First-principles data

We ran HSE on substitutional Se on the P site in tetragonal ZnP4 (P4_12_12, No. 92) (Wyck. 8b, frac. coords. 0.01 0.9 0.13) and found that its (+1/-1) thermodynamic transition level above the valence band edge is 1.17 eV and its (+1/-1) thermodynamic transition level below the conduction band edge is 0.39 eV. When monoclinic V2CsP5O16 (Pc, No. 7) is calculated with r2SCAN+U, the formation energy from the elements is -2.54 eV atom⁻¹. We ran EAM (force field) on monoclinic CuNi2Zr2 (C2/c, No. 15) and found that its lowest zone-centre optic mode frequency (negative when imaginary) is 66.15 cm^-1. We ran r²SCAN on rhombohedral Sn2Ag2Sr2Ba (R-3m, No. 166) and found that its minimum Ag–Sn interatomic distance is 2.92 Å, its minimum Sr–Sn interatomic distance is 3.27 Å and its minimum Ba–Ag interatomic distance is 3.72 Å. We ran r²SCAN on orthorhombic Sn3PtLa2 (Pmm2, No. 25) and found that its volume-normalized absorption cross section of a small nanosphere in water (400–700 nm) is 15 μm²/μm³ and its volume-normalized absorption cross section of a small nanosphere in water (700–1350 nm) is 5.3 μm²/μm³. When hexagonal Re4Hf9B (P6_3/mmc, No. 194) is calculated with r²SCAN, the theoretical density is 14.98 g cm⁻³, the ΔE vs. competing phases is -24 meV per atom, the cohesion energy is 7.06 eV atom⁻¹ and the D(EF) is 0.55 per eV per atom. We ran HSE on monoclinic C12H11IN2S (Cc, No. 9) and found that its computed Eg is 3.88 eV. When C12H10Cl2N6O8 (P-1) is calculated with r2SCAN+rVV10, the energy above the convex hull is 697 meV per atom, the cohesion energy is 4.48 eV atom⁻¹ and the theoretical density is 1.85 g cm⁻³. We ran r2SCAN+rVV10 on Sr4Rh2CuZn (P-6m2) and found that its D(EF) is 0.68 per eV per atom. We ran revPBE+D3 on CeNi2Al3 (P6/mmm) and found that its formation energy from the elements is -0.57 eV atom⁻¹. When n-type carriers in rhombohedral SnGeTe2 (R3m, No. 160) is calculated with r2SCAN + spin-orbit coupling (remark: The undoped crystal's own electrons and holes change the coefficient by 10 μV/K or more up to 10²⁰ per cm³ at 300 K, up to 10²⁰ at 600 K and up to 10²⁰ at 900 K, and the second set's often at heavier doping and lower temperature too. Those values hang on the overlap, and on giving electrons and holes the same relaxation time. r2SCAN can close a real gap. HSE06 gives these bands a gap of 0.05 eV), the peak relaxation-time-normalized power factor at 300 K with S at least 100 μV K⁻¹ in absolute value is 23 ×10¹⁰ W/(m K² s). When a-SiYON (28 at.% Si, 10.4 at.% Y, 41.9 at.% O and 19.7 at.% N) is calculated with HSE (remark: a learned potential made the glass), the computed Eg including tail states is 4.567 eV. When ε-Ni3N(10-11)/hexagonal MoSe2(0001) is calculated with r2SCAN+rVV10, the shortest interatomic distance across the interface is 2.15 Å and the interface dipole is -0.0386 eV. When triclinic Ga7N3Sb3As (P1, No. 1) is calculated with HSE, the volume per atom is 18.9 Å³/atom. When Co migration by the interstitial mechanism in Ge (diamond-cubic, charge +1, unpaired electrons: 2) is calculated with r²SCAN (remark: The search reached its limit of time before it had tried every likely hop, so a lower path is likelier than usual), the migration energy for three-dimensional diffusion is 0.35 eV. We ran r2SCAN + spin-orbit coupling on tetragonal Bi2PrO4Br (P4/mmm, No. 123) and found that its thermoelectric power of the undoped crystal at 900 K with density-of-states scattering is -810 uV/K. We ran r²SCAN on cubic Cu6LuO8 (Fm-3m, No. 225) and found that its elastic stiffness constant C11 is 200 GPa, its elastic stiffness constant C12 is 121 GPa and its elastic stiffness constant C44 is 49.0 GPa. When Pm-3m PrB6(111) on Pm-3m TbZn(111) is calculated with r2SCAN+rVV10, the work of separation is 2.01 J/m2, the shortest interatomic distance across the interface is 2.26 Å and the contact potential difference is 0.24 eV. When monoclinic ScOI (C2/m, No. 12) is calculated with r2SCAN+rVV10, the magnetization M is 0.00 Bohr magnetons per atom. When orthorhombic Sn4Ca4Sr3 (Immm, No. 71) is calculated with r2SCAN shifted to the HSE06 gap + spin-orbit coupling, the refractive index n along [100] at λ = 589 nm is 3.78, the refractive index along the b axis at 589 nm is 4.78 and the refractive index for 589 nm light polarised parallel to the c-axis is 4.52. We ran HSE on H in an interstitial position in monoclinic Ga2Ca3P4 (C2/c, No. 15) and found that its (+1/-1) thermodynamic transition level above the valence band edge is 0.56 eV and its (+1/-1) thermodynamic transition level below the conduction band edge is 1.13 eV. When tetragonal TaHfSi2As2 (P4mm, No. 99) is calculated with r²SCAN, the dip position in the reflection spectrum is 670 nm and the R at the reflectance dip is 42 %. We ran r²SCAN on tetragonal Nb4Ta5Zr (P4/mmm, No. 123) and found that its CIE 1976 lightness is 74, its colour parameter a* is 6, its colour coordinate b* is -1 and its colour coordinate C* (CIELAB) is 6. We ran DD-RSH-CAM on PICl6 (P-421m) and found that its computed smallest direct gap is 5.104 eV and its 50th-percentile optical transition energy is 11.41 eV.